Computed values

GeAs in R3m, at 300 K by r2SCAN+rVV10 => v_median of heat carriers along the axis of smallest κ 1.2 km s⁻¹, median τph (heat carriers, lowest-κ direction) 150 ps
Cl8 Fe1 Li6 in #139 by r2SCAN+U => largest on-site spin moment (sphere-integrated) 3.61 Bohr magnetons
Ag5 Al4 Mg1 in #123 by SevenNet-0 (machine-learned potential) (remark: without LO-TO splitting) => highest optical phonon frequency at Γ 260 cm^-1
non-crystalline Ge₀.₂S₀.₈ by r2SCAN with HSE06's shift (remark: a learned potential made the glass; this method failed a lab check: Tauc gap, between like materials) => computed Tauc band gap 2.43 eV
Cd2 Pb1 S3 in #156 by GGA-PBEsol => formation enthalpy -0.5 eV/atom
F1 I1 O2 in #9 by HSE06+D3(BJ) (remark: doubtful: it relaxed to a cell whose proportions differ from the given one's by over 8%) => average volume per atom 16 Å^3/atom
Te3 Y2 in #166, Te vacancy, Wyck. 6c, x/a = 0, y/b = 0, z/c = 0.22 by HSE (remark: further charges may be stable) => E(2+/+) - E_VBM 0.84 eV, E_CBM - E(2+/+) 0.68 eV, E(+/0) - E_VBM 1.39 eV, E_CBM - E(+/0) 0.12 eV
ordered GaTe₀.₂₅S₀.₇₅ in #12, ordered, space group P1, 50% unlike pairs by rev-vdW-DF2 => directional harmonic mean hole mass ⟨1/mh*⟩⁻¹ 0.313 m₀, energy difference ΔE with respect to the Cm ordered configuration -12.08 meV/atom
cubic Pd₃Sn (111) on top of trigonal SrMg₂Bi₂ (0001) by r2SCAN+rVV10 (remark: this method failed a lab check: work of separation) => work per unit area to separate the interface into two free surfaces 1.50 J/m²
Co1 O4 Te1 in #14, calculated at 300 K by r2SCAN+U => lattice thermal conductivity along the a axis within a single 100 nm grain 8.0 W m⁻¹ K⁻¹, lattice thermal conductivity κL of an individual 100 nm crystallite along the b axis 9.7 W m⁻¹ K⁻¹, κL ∥ c (within one 100 nm grain) 13 W m⁻¹ K⁻¹
O9 Si3 Sr1 Zr1 in #188, holes by HSE06 + SOC => thermopower S with 1e+18 carriers/cm³ at 300 K 704 μV/K, thermopower S with 1e+19 carriers/cm³ at 300 K 505 μV/K, thermopower S with 1e+20 carriers/cm³ at 300 K 307 μV/K, thermopower S with 1e+21 carriers/cm³ at 300 K 113 μV/K
Ca1 Cd2 S3 in #44 by r2SCAN+rVV10 => r2SCAN phonon thermal conductivity in the a direction at 300 K from Boltzmann transport theory 5.78 W m⁻¹ K⁻¹, b-axis lattice thermal conductivity at 300 K from the Boltzmann transport equation with r2SCAN 3.32 W m⁻¹ K⁻¹, κph ∥ c (300 K, BTE, r2SCAN) 3.02 W m⁻¹ K⁻¹, phonon MFP at 50% of cumulative κL at 300 K from the Boltzmann transport equation with r2SCAN 24.3 nm, κL (avg., isotopically pure, 300 K, r2SCAN-BTE) 4.10 W m⁻¹ K⁻¹, 4-phonon to total scattering rate ratio for heat-carrying modes (phonon BTE, r2SCAN, 300 K) 20.9 %